* ScZrI4 in Cm: r²SCAN+rVV10 total magnetic moment per formula unit 0.00 μB
* KVWO6 in Ima2: r2SCAN total magnetic moment per formula unit 0.00 μB
* KAl(SO4)2 in P-3: PBE total magnetic moment per formula unit 0.00 μB
* cubic GeV4S8: r2SCAN (remark: the magnetic order is undecided) total magnetic moment per formula unit 0.00 μB
* Bi2FeAlO6 in C2/m: TPSS (remark: doubtful; other calculations of this phase find no net moment) total magnetic moment per formula unit 2.37 μB
* TiGa2 in P6/mmm: PBE total magnetic moment per formula unit 0.44 μB
* NaBiTeSe in R-3m: r²SCAN+rVV10 total magnetic moment per formula unit 0.00 μB
* CuFeS2 in I-42d: vdW-DF2 (remark: in its own antiferromagnetic order) total magnetic moment per formula unit 0.00 μB